Computed values

When TiO2-II (uniaxial ε_[010] = +2.4%, ε⊥ = 0) is calculated with GFN1-xTB (tight binding), the strain energy per atom is 3.426 meV per atom and the uniaxial normal stress (compression negative) is 4.882 GPa.
When InSb in Cmcm (shear strain of +1.5% between the [010] and [100] directions) is calculated with MACE-MPA-0 (machine-learned potential), the strain energy per atom is 0.276 meV per atom and the tangential stress is 0.200 GPa.
When ZnSc2GeO6 in R3 (shear strain of +5.4% between the [11-20] and [1-100] directions) is calculated with PBEsol, the strain energy per atom is 6.887 meV per atom and the tangential stress is 3.792 GPa.
We ran PET-OMAD-S (machine-learned potential) on TaW5 in P4/mmm (+2% biaxial strain in (001), no Poisson relaxation) and found that its strain energy per atom is 23.39 meV per atom and its average in-plane stress (σxx + σyy)/2 (tensile > 0) is 11.26 GPa.
We ran PET-OMat-S (machine-learned potential) on SnSi2 in I41/amd (-2.25% biaxial strain in (001), no Poisson relaxation) and found that its strain energy per atom is 12.38 meV per atom and its average in-plane stress (σxx + σyy)/2 (tensile > 0) is -3.669 GPa.
We ran rVV10 on SnTe in R-3m (biaxial ε∥ = +0.75%, (0001) plane) and found that its strain energy per atom is 0.748 meV per atom and its average in-plane stress (σxx + σyy)/2 (tensile > 0) is 0.459 GPa.
We ran PBEsol on InRu4Zr5 in P4/mmm (-1.2% strain applied along the [100] axis) and found that its strain energy per atom is 2.203 meV per atom and its uniaxial normal stress (compression negative) is -3.113 GPa.
We ran r²SCAN on Ga4NP2As in Cm (-1.5% strain applied along the [001] axis) and found that its strain energy per atom is 2.005 meV per atom and its uniaxial normal stress (compression negative) is -2.347 GPa.
When Al3InN4 in Amm2 (biaxial ε∥ = +1.5%, (001) plane) is calculated with r²SCAN, the strain energy per atom is 3.780 meV per atom and the average in-plane stress (σxx + σyy)/2 (tensile > 0) is 3.528 GPa.
We ran GFN1-xTB (tight binding) on Sn3Si7 in I-4m2 (+1.5% strain applied along the [110] axis) and found that its strain energy per atom is 1.060 meV per atom and its uniaxial normal stress (compression negative) is 0.967 GPa.
When RhTi2 in I4/mmm (-1.5% strain applied along the [001] axis) is calculated with SevenNet-l3i5 (machine-learned potential), the strain energy per atom is 0.746 meV per atom and the uniaxial normal stress (compression negative) is -1.030 GPa.
We ran PBEsol on AlGa2NP2 in I-4m2 (+3% strain applied along the [001] axis) and found that its strain energy per atom is 4.977 meV per atom and its uniaxial normal stress (compression negative) is 3.273 GPa.
When PbCdSn2Se4 in C2/m (+1.5% biaxial strain in the (010) plane) is calculated with r²SCAN+rVV10, the strain energy per atom is 3.287 meV per atom and the average in-plane stress (σxx + σyy)/2 (tensile > 0) is 1.287 GPa.
When 3R-MoTe2 (biaxial ε∥ = +1.5%, (0001) plane) is calculated with r²SCAN+rVV10, the strain energy per atom is 5.074 meV per atom and the average in-plane stress (σxx + σyy)/2 (tensile > 0) is 2.152 GPa.
When VMn2GaO6 in R3 (+1.6% biaxial strain in the (0001) plane) is calculated with MACE-MPA-0 (machine-learned potential), the strain energy per atom is 4.856 meV per atom and the average in-plane stress (σxx + σyy)/2 (tensile > 0) is 4.386 GPa.
We ran r²SCAN-L on Ga3P2As in P3m1 (biaxial ε∥ = +1.5%, (0001) plane) and found that its strain energy per atom is 8.722 meV per atom and its average in-plane stress (σxx + σyy)/2 (tensile > 0) is 2.595 GPa.
When Cu3Au-type Pt3V (-3% strain applied along the [001] axis) is calculated with MEAM (force field), the strain energy per atom is 8.093 meV per atom and the uniaxial normal stress (compression negative) is -7.252 GPa.
When rhombohedral Ca3SiO5 in R3m (biaxial ε∥ = -2.4%, (10-10) plane) is calculated with PET-OMAD-S+D3(BJ) (machine-learned potential), the strain energy per atom is 9.211 meV per atom and the average in-plane stress (σxx + σyy)/2 (tensile > 0) is -4.858 GPa.
We ran PBEsol on Lu2Ac2Te5S in Cm (biaxial ε∥ = -1.6%, (010) plane) and found that its strain energy per atom is 5.098 meV per atom and its average in-plane stress (σxx + σyy)/2 (tensile > 0) is -1.649 GPa.
When Rb2SBr4 in I4/mmm (+4.5% shear strain between [100] and [001]) is calculated with PBEsol+D3, the strain energy per atom is 1.661 meV per atom and the tangential stress is 0.340 GPa.
We ran PBEsol on Cu2CdGeTe4 in I-42m (+2.4% biaxial strain in the (001) plane, other dimensions held) and found that its strain energy per atom is 10.79 meV per atom and its average in-plane stress (σxx + σyy)/2 (tensile > 0) is 2.527 GPa.
We ran PET-OMAD-S (machine-learned potential) on AgCd2GaTe4 in I-42m (+1% biaxial strain in the (001) plane) and found that its strain energy per atom is 0.896 meV per atom and its average in-plane stress (σxx + σyy)/2 (tensile > 0) is 0.434 GPa.
We ran PET-OMat-S+D3(BJ) (machine-learned potential) on CuAs2O4 in P42/mbc (biaxial ε∥ = +0.75%, (110) plane) and found that its strain energy per atom is 0.513 meV per atom and its average in-plane stress (σxx + σyy)/2 (tensile > 0) is 0.711 GPa.
When L12 CoNi3 (biaxial ε∥ = +0.8%, (001) plane) is calculated with PET-OMat-S (machine-learned potential), the strain energy per atom is 1.020 meV per atom and the average in-plane stress (σxx + σyy)/2 (tensile > 0) is 1.834 GPa.
When CdLi2SiSe2STe in Cm (biaxial ε∥ = +0.8%, (001) plane) is calculated with SevenNet-l3i5 (machine-learned potential), the strain energy per atom is 0.432 meV per atom and the average in-plane stress (σxx + σyy)/2 (tensile > 0) is 0.340 GPa.
We ran PBEsol on Rh4TiMg3 in P4/mmm (+1.2% strain applied along the [001] axis) (remark: doubtful) and found that its strain energy per atom is 0.614 meV per atom.
When CaPtSiGe2 in I4mm (+2.4% biaxial strain in the (110) plane) is calculated with PET-OMat-S (machine-learned potential), the strain energy per atom is 7.536 meV per atom and the average in-plane stress (σxx + σyy)/2 (tensile > 0) is 2.552 GPa.
We ran r²SCAN+D3(BJ) on NiPt3S8 in R-3m (biaxial ε∥ = +2.4%, (10-10) plane) and found that its strain energy per atom is 6.972 meV per atom and its average in-plane stress (σxx + σyy)/2 (tensile > 0) is 2.449 GPa.
When GaCaSr2N3 in P4/mmm (shear strain of +5.4% between the [110] and [001] directions) is calculated with r²SCAN+D4, the strain energy per atom is 5.477 meV per atom and the tangential stress is 1.792 GPa.
We ran PET-OMat-S+D3(BJ) (machine-learned potential) on MoS2 in P-6m2 (biaxial ε∥ = -1.5%, (0001) plane) and found that its strain energy per atom is 6.609 meV per atom and its average in-plane stress (σxx + σyy)/2 (tensile > 0) is -3.951 GPa.